compound & space group & case & observed & functional & result \\
\hline
ZrHf2YN4 & Imma, No. 74 & - & - & DFT (r2SCAN) & E_above_hull 41 meV atom⁻¹; E_coh per atom 7.15 eV atom⁻¹; DOS(E_F) 0.25 per eV per atom; γ_bare 4.72 mJ/(mol K²); density 9.98 g cm⁻³; ΔE_f with SOC -1.931 eV atom⁻¹ \\
Pd2AgSi4 & R-3m & - & - & DFT (r2SCAN) & E_above_hull 223 meV atom⁻¹; E_coh per atom 4.32 eV atom⁻¹; DOS(E_F) 0.33 per eV per atom; γ_bare 5.39 mJ/(mol K²); density 6.18 g cm⁻³ \\
AgRhSr2N & P4/mmm, No. 123 & - & - & DFT (r2SCAN) & E_above_hull 0.0 meV atom⁻¹; E_coh per atom 3.88 eV atom⁻¹; DOS(E_F) 0.40 per eV per atom; γ_bare 4.75 mJ/(mol K²); density 5.97 g cm⁻³ \\
Bi2AuPt7Sb2 & I4/mmm, No. 139 & - & - & DFT (r2SCAN) & E_above_hull 48 meV atom⁻¹; E_coh per atom 4.62 eV atom⁻¹; DOS(E_F) 0.54 per eV per atom; γ_bare 15.1 mJ/(mol K²); density 14.59 g cm⁻³; ΔE_f with SOC -0.168 eV atom⁻¹ \\
Zn5Pd & P-62m, No. 189 & - & - & DFT (r2SCAN) & E_above_hull 23 meV atom⁻¹; E_coh per atom 2.16 eV atom⁻¹; DOS(E_F) 0.25 per eV per atom; γ_bare 3.54 mJ/(mol K²); density 8.62 g cm⁻³ \\
LaRuP & P213 & - & - & DFT (r2SCAN) & E_above_hull 109 meV atom⁻¹; E_coh per atom 5.64 eV atom⁻¹; DOS(E_F) 0.39 per eV per atom; γ_bare 2.73 mJ/(mol K²); density 7.23 g cm⁻³ \\
Ir2Co3Ni3 & Pmn21 & 2 + 2 superlattice & - & PBEsol+DMFT & electronic specific-heat coefficient γ 94.48 mJ/(mol K²) \\
ordered Sr0.5Ca0.5Ni2 & F-43m, No. 216 & - & - & DFT (r2SCAN) & E_above_hull 90 meV atom⁻¹; E_coh per atom 3.75 eV atom⁻¹; DOS(E_F) 0.80 per eV per atom; γ_bare 5.67 mJ/(mol K²); density 6.35 g cm⁻³ \\
NbHfCS & P-6m2, No. 187 & - & - & PBEsol+DMFT & electronic specific-heat coefficient γ 3.432 mJ/(mol K²) \\
AlAu & Pnma, No. 62 & - & AlAu (monoclinic B31, P21/m): density = 10.7 g/cm³; AlAu (phase not stated): formation enthalpy = -18.5 kcal/mol (298 K) & DFT (r2SCAN) & E_above_hull 5 meV atom⁻¹; E_coh per atom 3.91 eV atom⁻¹; DOS(E_F) 0.23 per eV per atom; γ_bare 1.10 mJ/(mol K²); density 10.77 g cm⁻³; ΔE_f with SOC -0.436 eV atom⁻¹ \\
SnPt6Pd2 & P42/mnm, No. 136 & - & - & DFT (r2SCAN) & E_above_hull 0.0 meV atom⁻¹; E_coh per atom 5.28 eV atom⁻¹; DOS(E_F) 0.92 per eV per atom; γ_bare 19.53 mJ/(mol K²); density 17.8 g cm⁻³; ΔE_f with SOC -0.199 eV atom⁻¹ \\
Hf3GeO8 & P-43m, No. 215 & - & - & DFT-PBEsol & lowest ω_opt(Γ) (< 0 if imaginary) 109.6 cm⁻¹; mean coefficient of linear thermal expansion at T = 300 K 5.934 ×10⁻⁶ K⁻¹; Gruneisen gamma at 300 K 1.518; heat capacity at constant pressure (300 K) 222.5 J/(mol K); entropy at 298.15 K 214.8 J/(mol K) \\